crystal  space group  theory  remark  result
orthorhombic Br$_2$Cl$_2$In$_2$Se  Fmmm, orthorhombic  LDA  -  volume of the conventional unit cell 794.9 Å³; number of atoms in the cell 28; volume per atom 28.39 Å³
L12 AlCu$_3$  -  EAM (force field)  -  volume of the conventional unit cell 47.93 Å³; number of atoms in the cell 4; volume per atom 11.98 Å³
triclinic BiInSe$_5$W  P$\bar{1}$, triclinic  r²SCAN+rVV10  -  volume of the conventional unit cell 1633 Å³; number of atoms in the cell 64
orthorhombic MoNiTi  Fmmm, orthorhombic  SevenNet-l3i5 (machine-learned potential)  doubtful: it relaxed to a cell whose proportions differ from the given one's by over 8%  volume of the conventional unit cell 343.5 Å³; number of formula units Z 8
trigonal CHg$_2$Ti$_2$  P$\bar{3}$m1, trigonal  PBEsol  -  volume of the conventional unit cell 78.40 Å³; number of formula units Z 1
BaTe  Pm-3m  r²SCAN+rVV10  -  volume of the conventional unit cell (Z = 1) 74.66 Å³
cubic BC$_4$CuN$_4$  P$\bar{4}$3m, cubic  HSE06  -  volume of the conventional unit cell 160.8 Å³; number of formula units Z 1
CaPdO3  P6322  HSE06  -  volume of the conventional unit cell (10 atoms) 135.0 Å³
Ca6PbO8  Fm-3m  r²SCAN  -  volume of the conventional unit cell 882.0 Å³; number of atoms in the cell 60
La2PtZn5  Cmcm  r²SCAN  -  volume of the conventional unit cell (Z = 4) 647.0 Å³; volume per atom 20.22 Å³
Sn2GeSi  P2/m  r²SCAN  -  volume of the conventional unit cell 231.9 Å³; number of atoms in the cell 8
rock-salt LaN  Fm$\bar{3}$m, cubic  rVV10  -  volume of the conventional unit cell (Z = 4) 152.5 Å³
rock-salt CeS  -  HSE06  -  volume of the conventional unit cell (Z = 4) 174.5 Å³; volume per atom 21.81 Å³
tetragonal CuGe$_2$MnPd  I$\bar{4}$m2, tetragonal  r²SCAN  -  volume of the conventional unit cell 160.1 Å³; number of atoms in the cell 10; volume per atom 16.01 Å³
hexagonal MnSn  P6/mmm, hexagonal  HSE06  doubtful  volume of the conventional unit cell 136.1 Å³; number of atoms in the cell 6; volume per atom 22.68 Å³
rhombohedral F$_6$MnTl  R$\bar{3}$, rhombohedral  PET-OMat-S (machine-learned potential)  -  volume of the conventional unit cell (hexagonal axes, Z = 3) 371.8 Å³
rhombohedral Co$_2$CrRh$_3$S$_8$  R$\bar{3}$m, rhombohedral  r²SCAN+rVV10  -  volume of the conventional unit cell (hexagonal axes) 703.9 Å³; number of formula units Z 3
monoclinic InSbSn$_3$  C2/m, monoclinic  r²SCAN  -  volume of the conventional unit cell (Z = 4) 711.6 Å³
rhombohedral AuS$_2$Sc  R$\bar{3}$m, rhombohedral  r²SCAN+rVV10  -  volume of the conventional unit cell (hexagonal axes) 268.3 Å³; number of atoms in the cell 12; volume per atom 22.36 Å³
cubic BiLa  Fm$\bar{3}$m, cubic  PBEsol  -  volume of the conventional unit cell 281.9 Å³; number of formula units Z 4; volume per atom 35.24 Å³
triclinic PtW  P$\bar{1}$, triclinic  PBEsol  -  volume of the conventional unit cell (Z = 2) 60.62 Å³
tetragonal GaInY$_2$  P4/mmm, tetragonal  HSE06  doubtful: it relaxed to a cell whose proportions differ from the given one's by over 8%  volume of the conventional unit cell 98.36 Å³; number of formula units Z 1; volume per atom 24.59 Å³
hexagonal GeRuSc  P$\bar{6}$2m, hexagonal  r²SCAN  -  volume of the conventional unit cell 145.0 Å³; number of formula units Z 3
9R-SZn  -  r²SCAN+rVV10  -  volume of the conventional unit cell (hexagonal axes, 18 atoms) 348.4 Å³
LiVO2  I41/amd  r²SCAN+U  -  volume of the conventional unit cell 140.5 Å³; number of formula units Z 4; volume per atom 8.780 Å³
tetragonal Co$_4$Cu$_4$MnNiPt$_2$  I4/mmm, tetragonal  HSE06  -  volume of the conventional unit cell (24 atoms) 315.8 Å³
monoclinic CN$_2$TaW$_2$  Cm, monoclinic  PBEsol  -  volume of the conventional unit cell (12 atoms) 123.7 Å³; volume per atom 10.31 Å³
trigonal Al$_2$Ga$_4$PSb$_5$  P3m1, trigonal  LDA  -  volume of the conventional unit cell (Z = 1) 321.1 Å³
triclinic AgBr$_6$Ti  P$\bar{1}$, triclinic  r²SCAN  -  volume of the conventional unit cell 251.5 Å³; number of atoms in the cell 8; volume per atom 31.43 Å³
CsCl-type BrRb  Pm$\bar{3}$m, cubic  PBEsol  -  volume of the conventional unit cell (2 atoms) 68.14 Å³
cubic Nb$_2$TcW  Fm$\bar{3}$m, cubic  r²SCAN+rVV10  -  volume of the conventional unit cell 260.8 Å³; number of atoms in the cell 16
α-Bi  -  PBE  -  volume of the conventional unit cell (hexagonal axes) 220.7 Å³; number of atoms in the cell 6